Compound, Space group, System, Theory, Remark, Result, measured
a-O0.6Y0.4, -, "Zr substitutional on Y (ZrY), avg. over sites", r²SCAN, the same calculation in HSE06 failed its lab check; a learned potential made the glass, ε(0/+) − Ev 3.90 eV; ε(-/0) − Ev 3.96 eV; ε(-/+) − Ev 3.93 eV, -
orthorhombic BaCu2Se2, -, "Mg substitutional on Cu (MgCu), 4c site (0.06, 0.25, 0.89)", r²SCAN with HSE06 band edges, further charges may be stable, ε(0/+) − Ev 1.68 eV; Ec − ε(0/+) 0.01 eV, -
Y5B, R-3m, -, MACE-MPA-0 (machine-learned potential), -, formation energy from the elements 0.03 eV atom⁻¹, -
NaTlInCl6, P-31c, -, r²SCAN+rVV10, -, "number of 6s electrons per thallium atom in filled states 1.5; thallium 6s band centre (filled states only, valence band top at zero) -4.40 eV; number of 6p electrons per thallium atom in filled states 1.0; number of 5s electrons per indium atom in filled states 0.8; indium 5s band centre (filled states only, valence band top at zero) -7.34 eV; number of 5p electrons per indium atom in filled states 1.4", -
Sr3Fe3TaSi2O14, P321, at 300 K, r²SCAN+U, -, median mean free path of heat-carrying phonons 2.9 nm; median speed of heat-carrying phonons 2.0 km s⁻¹; median heat-carrier lifetime 1.7 ps, -
MgZnPb2As4, #82, under uniaxial strain of -1.2% in the [100] direction, r²SCAN, without LO-TO splitting, ω_max(Γ) 304 1/cm, -
wurtzite beryllium telluride, -, -, r²SCAN, -, ρ_calc 5.01 g cm⁻³; decomposition energy ΔEd (compound minus competing phases) 6 meV atom⁻¹; crystal binding energy relative to isolated atoms 3.49 eV atom⁻¹, "BeTe (F-43m): cohesive energy 661 kJ/mol (heats of formation); BeTe (zincblende, F-43m): density 5.09 g/cm³ (calculated density)"
Ti4NbSiSb2, #140, -, r²SCAN, -, N(EF) with SOC 0.76 per eV per atom, -
Te2SeO7, #31, Ga substitutional on Te (GaTe), "the study of a defect (r²SCAN+rVV10, against HSE06's band edges)", -, "defect formation energy E_f (EF at midgap, most favorable chemical potentials) 0.89 eV", -
δ-Ni2Si (001) on top of fcc Ni (100), -, -, r²SCAN+rVV10, -, W_sep 4.68 J/m²; shortest interatomic distance across the interface 2.22 Å; ΔΦ (Ni2Si relative to Ni) -0.05 eV, -
LiInS2, Pna21, -, r²SCAN, -, me* 0.35 m_0, -
Mg4ZnS3Se2, #160, under biaxial strain of -1% in the (0001) plane, PBEsol, without LO-TO splitting, ω_max(Γ) 399 1/cm, -
SrO3, #41, -, r²SCAN, -, largest electro-optic tensor element rij 2.99 pm/V; largest EO figure of merit n³r 13.7 pm/V; maximum electro-optic figure of merit n³r/ε (ε along the field) 2.08 pm/V, -
YGa2Sn2, Cmcm, -, r²SCAN, -, CIE L* 88; CIE 1976 a* coordinate 1; CIE 1976 b* coordinate -1; CIELAB chroma 2, -
Ba2IrN2, I4/mmm, -, r²SCAN, -, interband contribution to ε2 at 0.5 eV 5.3; interband contribution to ε2 at 0.75 eV 2.0; interband contribution to ε2 at 1 eV 2.6; interband contribution to ε2 at 1.25 eV 3.6; interband contribution to ε2 at 1.5 eV 4.0; interband contribution to ε2 at 2 eV 2.0, -
VTeS2, #10, -, r²SCAN+rVV10, -, V-projected spin moment magnitude from a calculation with spin-orbit coupling 0.85 μ_B; net spin magnetic moment including spin–orbit interaction 0.79 μB per formula unit, -
BaAu2F12, P1, -, r²SCAN + spin-orbit coupling, -, SOC-induced valence-band spin splitting 73 meV; conduction-electron spin splitting 0.00 meV, -
Hf3Ge2P, #71, -, r²SCAN, -, N(EF) with SOC 0.34 per eV per atom, -
CaAlSn5, Cmc21, -, r²SCAN, -, formation energy from the elements -0.09 eV atom⁻¹, -
zinc metatitanate, #36, -, r²SCAN, -, Fröhlich coupling constant αh 3.7; electron Fröhlich coupling constant 5.2, -
Sc2Mg, #139, -, r²SCAN, -, DOS at the Fermi level 0.54 per eV per atom, -
cubic RbCaF3 (100)/SiO2 (001) [P41212], -, -, r²SCAN+rVV10 with HSE06 band edges, -, valence band step from SiO2 to RbCaF3 -0.41 eV; conduction band step from SiO2 to RbCaF3 0.75 eV, -
LaRuInH2(10-11) slab, #194, -, r²SCAN, -, specific surface energy 1.10 J/m², -
RbCaAt3, P63/mmc, -, AM05+SOC, -, computed minimum direct band gap 1.811 eV, -
Cs3B6H12Se4Br, P63mc, -, r²SCAN, -, Br quadrupolar coupling magnitude 0.415 MHz; maximum bromine nuclear quadrupole resonance (NQR) frequency 0.207 MHz, -
a-Ge16S84, -, -, r²SCAN, a learned potential made the glass, static relative permittivity εr 5.140, -
Ni13Rh2, #2, -, r²SCAN, -, formation energy from the elements 0.01 eV atom⁻¹, -
perovskite GdTiO3(001) slab, -, slab thickness = 10.7 Å, PBEsol+DMFT, -, largest paramagnetic-state d-shell local moment at long times 0.617 μ_B; largest equal-time local magnetic moment of any d shell 1.364 μ_B; quasi-particle mass in units of the bare band mass 2.284, -
Y2Cu2O2TeSe, #99, -, r²SCAN, -, Fröhlich α (electrons) 0.993; polaron binding energy for electrons 35 meV; polaron effective mass m*p (electron) 0.41 m_0; hole Fröhlich coupling constant 1.64; hole polaron stabilization energy 58 meV; effective mass of the hole polaron 0.81 m_0, -
LiGdCl4, #88, -, HSE06, -, computed band gap 5.80 eV, -
As2SeSBr2, #6, -, rev-vdW-DF2, -, atomic volume 25.9 Å³ per atom, -
molybdenum diphosphide, #36, -, r²SCAN, -, maximum phonon wavenumber 544 1/cm; centroid of the phonon DOS 302 1/cm; first-moment Debye temperature 579 K; maximum phonon gap 58 1/cm; vibrational zero-point energy 56.2 meV atom⁻¹; specific isochoric heat capacity cv at T = 298 K 0.394 J g⁻¹ K⁻¹, -